First-principles data

Calculations on a vacancy on the O sublattice ($\mathrm{V_{O}}$) in LiZn(CO$_{3}$)(OH) [Pmn2$_{1}$] (at (0, 0.53, 0.94), Wyckoff 2a) with DFT-HSE06 (remark: further charges may be stable) yield a (0/2+) charge transition level above the VBM of 1.94 eV and a (0/2+) charge transition level below the CBM of 3.98 eV. With r²SCAN with HSE06 band edges, we obtain for Ge on Ga's site in GaF3 [R-3c] a (-/+) charge transition level above the VBM of 6.43 eV and a (-/+) charge transition level below the CBM of 1.32 eV.